{"compound": "AgNaSn2I6", "space_group": "R3", "method": "PBEsol", "electron band mass [m_0]": 0.44}